First-principles data

compound & symmetry & system & method & result \\
\hline
Bi$_{3}$O$_{4}$At & P4/mmm & - & r²SCAN & hole effective mass m$_{h}$* in the (001) plane 0.39 m_e \\
Ag$_{7}$Nb(SO$_{4}$)$_{6}$ & R$\bar{3}$ & - & r²SCAN & shear modulus 13.7 GPa; E 37.6 GPa; Poisson's ratio 0.37; density ρ 4.56 g/cm3; incompressibility K 46.4 GPa; universal anisotropy factor A$_{U}$ 1.0 \\
GaAl$_{3}$P$_{3}$Sb & Cm & uniaxial strain ε = -2% along [010] & GFN1-xTB (tight binding) & lowest optical phonon frequency at Γ (imaginary shown as negative) 25.94 cm^-1 \\
SrPtPd$_{2}$As & C2/m & Mg on the Sr site (MgSr), 1 out of 6 & BEEF-vdW & D(E) averaged from about 0.4 eV below to about 0.4 eV above E$_{F}$ 0.447 states/eV per atom \\